At the r²SCAN level, CuFe3Pt6 (space group No. 11) shows an energy above the hull (EAH) of 39 meV/atom, a cohesive energy Ec of 5.48 eV atom⁻¹, a D(EF) of 0.61 per eV per atom, a bare Sommerfeld coefficient of 14.5 mJ/(mol K²), a mass per unit volume of 16.4 g cm⁻³ and a formation energy E_f calculated with spin–orbit coupling (SOC) of -0.262 eV atom⁻¹.
According to r²SCAN, YSc2Pt2In3 (space group Amm2) has an energy above the hull (EAH) of 29 meV/atom, a cohesive energy Ec of 4.80 eV atom⁻¹, a D(EF) of 0.56 per eV per atom, a bare Sommerfeld coefficient of 10.48 mJ/(mol K²), a mass per unit volume of 8.91 g cm⁻³ and a formation energy E_f calculated with spin–orbit coupling (SOC) of -0.947 eV atom⁻¹.
At the PBEsol+DMFT level, CoTi (space group No. 123) (cell parameters taken from TiIr) shows an electronic heat capacity coefficient of 11.288 mJ/(mol K²).
At the r²SCAN level, BaPd2Si4 (space group No. 139) shows an energy above the hull (EAH) of 95 meV/atom, a cohesive energy Ec of 4.59 eV atom⁻¹, a D(EF) of 0.55 per eV per atom, a bare Sommerfeld coefficient of 9.03 mJ/(mol K²) and a mass per unit volume of 5.15 g cm⁻³.
At the r²SCAN level, Mn5Mo (space group No. 216) shows an energy above the hull (EAH) of 145 meV/atom, a cohesive energy Ec of 3.48 eV atom⁻¹, a D(EF) of 0.75 per eV per atom, a bare Sommerfeld coefficient of 10.62 mJ/(mol K²) and a mass per unit volume of 7.90 g cm⁻³.
At the r2SCAN, harmonic, at constant volume level, Cu2SnTe3 (space group No. 44) shows a harmonic heat capacity at 298 K by r2SCAN of 145.2 J/(mol K).
According to PBEsol+DMFT, CrIn2O8Sb (space group No. 65) (cell parameters taken from MoIn2SbO8) has an electronic heat capacity coefficient of 56.54 mJ/(mol K²).
According to PBEsol, MgAg2GeS4 (space group I-4) has a wavenumber of the lowest-lying optical phonon at the Brillouin zone centre (negative if imaginary) of 29.06 1/cm, a linear CTE α_avg (300 K) of 4.294 ppm/°C, a Grüneisen γ(300 K) of 0.483, an isobaric heat capacity at room temperature of 181.12 J/(mol K) and a 298.15 K entropy of 269.28 J/(mol K).
At the r2SCAN+rVV10 level, Sn2O(C4O4)·H2O (space group No. 12) shows a heat capacity at 50 K and constant volume of 55 J/(mol K), a heat capacity at 100 K and constant volume of 106 J/(mol K), a heat capacity at 200 K and constant volume of 165 J/(mol K), a heat capacity at 298 K and constant volume of 203 J/(mol K), a heat capacity at 600 K and constant volume of 272 J/(mol K) and a heat capacity at 1000 K and constant volume of 308 J/(mol K).
At the r²SCAN level, amorphous Al12W51Y20Zr17 (remark: a learned potential made the glass) shows a phonon entropy Sph (T = 300 K) of 4.52 k_B per atom and a zero-point energy of 27.3 meV/atom.
According to PBEsol+DMFT, full-Heusler Co2GaZr (space group No. 225) (-1% (001) biaxial strain) has an electronic heat capacity coefficient of 19.632 mJ/(mol K²).
At the r²SCAN level, Ga3Mn4V (space group No. 123) shows an energy above the hull (EAH) of 54 meV/atom, a cohesive energy Ec of 3.48 eV atom⁻¹, a D(EF) of 0.32 per eV per atom, a bare Sommerfeld coefficient of 6.08 mJ/(mol K²) and a mass per unit volume of 7.01 g cm⁻³.
According to r²SCAN, CaGeSc (space group No. 129) has an energy above the hull (EAH) of 38 meV/atom, a cohesive energy Ec of 4.07 eV atom⁻¹, a D(EF) of 0.14 per eV per atom, a bare Sommerfeld coefficient of 0.96 mJ/(mol K²) and a mass per unit volume of 3.51 g cm⁻³.
At the r²SCAN level, rhombohedral Gd2Fe17 (space group R-3m) shows an energy above the hull (EAH) of 5 meV/atom, a cohesive energy Ec of 4.60 eV atom⁻¹, a D(EF) of 0.47 per eV per atom, a bare Sommerfeld coefficient of 21.3 mJ/(mol K²) and a mass per unit volume of 7.98 g cm⁻³. Experiment gives it a density of 8.024 g/cm³ (Th2Zn17 type, X-ray density).
According to r²SCAN, Cu2PtY6 (space group No. 71) has an energy above the hull (EAH) of 55 meV/atom, a cohesive energy Ec of 4.63 eV atom⁻¹, a D(EF) of 0.86 per eV per atom, a bare Sommerfeld coefficient of 18.18 mJ/(mol K²), a mass per unit volume of 6.37 g cm⁻³ and a formation energy E_f calculated with spin–orbit coupling (SOC) of -0.386 eV atom⁻¹.
At the r²SCAN level, RbAsO2 (space group Pbcm) shows a heat capacity at 50 K and constant volume of 30.0 J/(mol K), a heat capacity at 100 K and constant volume of 51.6 J/(mol K), a heat capacity at 200 K and constant volume of 72.4 J/(mol K), a heat capacity at 298 K and constant volume of 82.8 J/(mol K), a heat capacity at 600 K and constant volume of 94.0 J/(mol K) and a heat capacity at 1000 K and constant volume of 97.6 J/(mol K).